Computed values

crystal  space group  functional  result
Zr$_{3}$Ni$_{4}$Sb$_{2}$As$_{2}$  I$\bar{4}$2m, No. 121  DFT-r2SCAN  unit cell volume (Z = 2) 414.9 Å³; volume per atom 18.86 Å³
gallium nitride (GaN)  -  DFT (LDA)  unit cell volume (4 atoms) 44.69 Å³; volume per atom 11.17 Å³
lithium indium telluride (LiInTe$_{2}$)  R3m, No. 160  PET-OMat-S+D3(BJ) (machine-learned potential)  unit cell volume (hexagonal axes) 380.1 Å³; number of atoms in the cell 12
CsSb$_{4}$O$_{6}$Cl  P6/mmm, No. 191  r²SCAN+rVV10  unit cell volume (12 atoms) 271.7 Å³; volume per atom 22.64 Å³
cubic perovskite barium zirconate  -  DFT (LDA)  unit cell volume (Z = 1) 71.71 Å³
GaBP$_{2}$  R3m, No. 160  DFT-PBEsol  unit cell volume (hexagonal axes) 187.4 Å³; number of formula units Z 3
CdMgO$_{2}$  P4/mmm, No. 123  DFT-HSE06  unit cell volume 46.10 Å³; number of formula units Z 1; volume per atom 11.52 Å³
Ta3MoCo3Al  P-6m2  PET-OMat-S (machine-learned potential)  unit cell volume 118.8 Å³; number of atoms in the cell 8
Zn$_{2}$CdPb$_{4}$STe$_{6}$  Cm, No. 8  DFT-r2SCAN  unit cell volume 918.8 Å³; number of atoms in the cell 28
RhAgNiAl5  P3m1  MACE-MPA-0 (machine-learned potential)  unit cell volume 123.6 Å³; number of atoms in the cell 8
Ni$_{4}$Au  Immm, No. 71  EAM (force field)  unit cell volume (Z = 2) 121.6 Å³; volume per atom 12.16 Å³
1T-SnSe2  P-3m1  r²SCAN+rVV10  unit cell volume 78.99 Å³; number of atoms in the cell 3